DFT results

Task: estimate the r2SCAN result for a complex of a Ge substitutional on Ga and a Mg substitutional on Ga in β-gallium(III) oxide in #12.
Answer: transition level above valence band (+1/0) -0.07 eV

Task: estimate the r2SCAN result for W2MoMnB4 in #25.
Answer: magnetisation 0.39 T and spin polarisation at Fermi level -11 %